Calculated properties

When CuNiV4O12 in C2 is calculated with r2SCAN+U, the average Bader volume per Cu atom is 9.2 Å³, the average Bader volume per Ni atom is 8.8 Å³, the average Bader volume per V atom is 7.4 Å³ and the average Bader volume per O atom is 15.4 Å³.
We ran MS0 on the (001) surface of CsAuSe2S in C2/c (10.6 Å film) and found that its surface electron affinity χ is 3.01 eV.
We ran r2SCAN+rVV10 on RbNaAl2Br8 in R-3 and found that its average partial charge on rubidium by Bader partitioning is 0.89 e, its average partial charge on sodium by Bader partitioning is 0.88 e, its average partial charge on aluminum by Bader partitioning is 2.36 e and its average partial charge on bromine by Bader partitioning is -0.81 e.
When CsKBr2 in Fm-3m is calculated with PET-OMat-S+D3(BJ) (machine-learned potential), the bulk modulus K is 16 GPa.
We ran r²SCAN on V2Ru5P in Pbam, no. 55 and found that its E_f is -0.42 eV/atom.
We ran HSE06 on a V_{S} center in MgHg2S3 in Cmc21, no. 36 (8b site (0.16, 0.33, 0.88)) and found that its trap level E_t − E_v (+2/0) is 1.19 eV and its trap depth E_c − E_t (+2/0) is 0.56 eV.
When stannite-type Ag2FeSnS4 is calculated with GW (G0W0@r2SCAN), the computed band gap E_g is 0.64 eV.
When SrPtBi2 in Cmmm is calculated with r2SCAN+rVV10, the average Bader volume per Sr atom is 20.8 Å³, the average Bader volume per Pt atom is 29.0 Å³ and the average Bader volume per Bi atom is 33.6 Å³.